First-principles data

| Formula | Space group | Case | Method | Remark | Result |
|---|---|---|---|---|---|
| RBBF | R32 | - | DFT-r2SCAN | - | quadrupole coupling size (Be) 0.210 MHz; highest NQR line (Be) 0.105 MHz; field gradient Vzz (B) 2.62 ×10²¹ V/m²; field gradient's asymmetry (B) 0.00; quadrupole coupling size (B) 2.57 MHz; highest NQR line (B) 1.28 MHz |
| LaYZn2As2O2 | P4mm | missing O atom, in the growth that favours it most | r2SCAN with HSE06 band edges | further charges may be stable | formation energy with Fermi level in mid gap 1.58 eV |
| CaAs3 | P-1 | - | r2SCAN with spin–orbit coupling | The undoped crystal's own electrons and holes change the coefficient by 10 μV/K or more up to 10¹⁹ per cm³ at 300 K, up to 10²⁰ at 600 K and up to 10²⁰ at 900 K, and the second set's often at heavier doping and lower temperature too. Those values, of which some even have their sign reversed, hang on the overlap, and on giving electrons and holes the same relaxation time. r2SCAN can close a real gap | undoped Seebeck coefficient (best conducting, 300 K) 41 μV/K; undoped Seebeck coefficient (best conducting, 600 K) 37 μV/K; undoped Seebeck coefficient (best conducting, 900 K) 2 μV/K; undoped Seebeck coefficient (second, 300 K) -23 μV/K; undoped Seebeck coefficient (second, 600 K) -46 μV/K; undoped Seebeck coefficient (second, 900 K) -37 μV/K |
| hexagonal Mn3Ge | P63/mmc | at 300 K | DFT-r2SCAN | metallic, and in good metals electrons carry most of the heat; the lattice part leaves out scattering by electrons, so may be too high | lattice thermal conductivity 10 W/(m K); isotopically pure lattice thermal conductivity 10 W/(m K); lattice thermal conductivity in 100 nm grains 8.6 W/(m K); lattice thermal diffusivity 3.5 mm²/s; isochoric heat capacity 2.85 MJ/(m³ K); heat capacity weighted anharmonic linewidth percent of frequency 1.0 |
| α-PbO2-type magnesium hydride | - | started as Pca21 | DFT-HSE06 | doubtful: it includes the strain energy of another functional's geometry | energy relative to the rutile structure 0.59 meV/atom |
| Sr2GaOsO6 | Fm-3m | - | DFT-r2SCAN | - | sizes of spin moments (with spin-orbit coupling, Os) 1.26 μB |
| ordered NbW0.5Mo0.5 | F-43m | - | DFT-r2SCAN | - | mean Bader basin volume (Nb) 15.1 Å³; mean Bader basin volume (W) 19.4 Å³; mean Bader basin volume (Mo) 17.2 Å³ |
| CsLaNiBr6 | P312 | - | r2SCAN+U+rVV10 | - | effective density of valence states at 300 K 5.5e+20 per cm³; distance to the next valence band of its spin 0.00 eV; distance to the valence top of the other spin 0.14 eV |
| ordered Hg0.25Zn0.75Te | Pmn21 | Al-on-Zn substitution, site 2a at 0 0.83 0.5 | r2SCAN+rVV10 with HSE06 band edges | - | transition level above valence band (+1/-1) 1.44 eV; transition level below conduction band (+1/-1) 0.20 eV |
| CsK(ClO4)2 | R-3m | - | DFT-r2SCAN | - | energy above hull 21 meV/atom; cohesive energy 2.98 eV/atom; density 2.99 g/cm³ |
| La12Ru3In2 | I4/mmm | - | DFT-r2SCAN | - | absorption of a small sphere in water (400 to 700 nm) 15 μm²/μm³; absorption of a small sphere in water (700 to 1350 nm) 4.0 μm²/μm³ |
| Ca3CoRhO6 | R-3c | - | DFT-HSE06 | - | computed least direct gap 1.28 eV |